DFT results

DFT-PBEsol predicts that TaCl3 (space group C2/m) has a m_spin(Ta) of 0.00 μB.